{"compound": "C₂HfTi", "space_group": "R3̄m", "method": "r2SCAN", "volume of the unit cell (hexagonal axes) [Å³]": 136.0, "number of formula units Z": 3, "volume per atom [Å³]": 11.33}
{"compound": "barium metavanadate", "space_group": "C222", "method": "r2SCAN", "volume of the unit cell [Å³]": 852.1, "number of atoms in the cell": 54}
{"compound": "zinc tungsten oxide", "space_group": "C2/m", "method": "r2SCAN", "unit cell volume (48 atoms) [Å³]": 649.4}
{"compound": "AuO₃V", "space_group": "Imma", "method": "r2SCAN", "volume of the unit cell [Å³]": 335.2, "number of atoms in the cell": 20}
{"compound": "BiNa₆Sb", "space_group": "P6̄m2", "method": "PET-MAD-S 1.6 (machine-learned potential)", "volume of the unit cell [Å³]": 239.0, "number of formula units Z": 1}
{"compound": "Ge₆NiTm₂", "space_group": "Cmce", "method": "r2SCAN", "unit cell volume [Å³]": 1321, "number of atoms in the cell": 72}
{"compound": "Ba₃Fe₂O₆", "space_group": "R3̄c", "method": "r2SCAN+U", "cell volume (hexagonal axes, 198 atoms) [Å³]": 3647}
{"compound": "CaGeZn", "space_group": "P6₃/mmc", "method": "PBEsol", "unit-cell volume (6 atoms) [Å³]": 125.7}
{"compound": "H₂S₂Sr", "space_group": "P3̄m1", "method": "r2SCAN+rVV10", "unit-cell volume [Å³]": 108.0, "number of formula units Z": 1}
{"compound": "cubic strontium dichloride", "method": "PW91", "cell volume [Å³]": 349.5, "number of atoms in the cell": 12, "volume per atom [Å³]": 29.12}
{"compound": "PbSe₂Zn", "space_group": "R3m", "method": "rVV10", "volume of the conventional unit cell (hexagonal axes, Z = 3) [Å³]": 339.2}
{"compound": "CoNiCu", "space_group": "C2", "method": "MACE-MPA-0 (machine-learned potential)", "conventional cell volume (Z = 4) [Å³]": 135.2}